Calculated properties

When NaAlW2O8 (P-3m1, trigonal) is calculated with MACE-MPA-0 (machine-learned potential), the volume of the unit cell is 183.9 Å³, the number of atoms in the cell is 12 and the volume per atom is 15.33 Å³.
We ran PBEsol on FeNi2Ge3 (Pnma, orthorhombic) and found that its volume of the unit cell (24 atoms) is 312.2 Å³.